Computed values

## triclinic Ca<sub>5</sub>(AsO<sub>4</sub>)<sub>3</sub>F apatite
r2SCAN results
minimum arsenic–oxygen bond distance d<sub>min</sub>: 1.68 Å
minimum calcium–fluorine bond distance d<sub>min</sub>: 2.30 Å
minimum calcium–oxygen bond distance d<sub>min</sub>: 2.30 Å

## UCoP<sub>2</sub> in #129
r2SCAN results
minimum cobalt–phosphorus bond distance d<sub>min</sub>: 2.22 Å
P–P nearest-neighbor distance: 2.58 Å
minimum uranium–phosphorus bond distance d<sub>min</sub>: 2.90 Å

## PdCuAg in #107
r2SCAN results
minimum palladium–copper bond distance d<sub>min</sub>: 2.57 Å
minimum copper–silver bond distance d<sub>min</sub>: 2.66 Å

## Tl<sub>2</sub>Ge<sub>3</sub>Br<sub>8</sub> in #12
r2SCAN+rVV10 results
minimum germanium–bromine bond distance d<sub>min</sub>: 2.68 Å
minimum thallium–bromine bond distance d<sub>min</sub>: 3.26 Å